Computed values

LaRhPdIn (P6̄m2, no. 187) by DFT (r2SCAN) -> electrons per atom (filled shells, La 5d) 2.0, band centre from the Fermi level (filled shells, La 5d) -2.33 eV, electrons per atom (filled shells, La 4f) 0.2, band centre from the Fermi level (filled shells, La 4f) -1.94 eV, electrons per atom (filled shells, Rh 4d) 8.5, band centre from the Fermi level (filled shells, Rh 4d) -1.91 eV
LuFe6Ga6 (Immm) by DFT (r2SCAN) -> density 8.46 g/cm³, energy above competing phases -21 meV/atom, cohesive energy 4.07 eV/atom, states at Fermi level 0.39 per eV per atom
Fe₂Rh₉Pd (P4/mmm, no. 123) by DFT (r2SCAN) -> field gradient Vzz (Fe) -0.64 ×10²¹ V/m², field gradient's asymmetry (Fe) 0.00, field gradient Vzz (Pd) -1.80 ×10²¹ V/m², field gradient's asymmetry (Pd) 0.00, quadrupole coupling size (Pd) 28.8 MHz, highest NQR line (Pd) 8.63 MHz
TiGe₂ (I4/mmm, no. 139) by SCAN -> density of states within about 0.2 eV of the Fermi level 0.880 states/eV per atom, mean Fermi velocity 4.526 10⁵ m/s